First-principles data

Ag2BeSiTe4 [No. 121] was studied in HSE06 hybrid DFT, where its unit cell volume equals 451.5 Å³, its number of formula units Z equals 2 and its volume per atom equals 28.22 Å³.
Within optB86b-vdW, Sn2As2Te5 [No. 164] is found to have a unit cell volume (9 atoms) of 266.2 Å³ and a volume per atom of 29.58 Å³.